Calculated properties

Calculations on intermetallic Nb<sub>6</sub>WRh (space group Pm-3) with r2SCAN yield an energy above hull of 42 meV/atom, a cohesive energy of 6.64 eV/atom, a states at Fermi level of 0.83 per eV per atom, an unenhanced Sommerfeld coefficient of 15.60 mJ/(mol K²), a density of 10.07 g/cm³ and a formation energy with spin-orbit coupling of -0.136 eV/atom.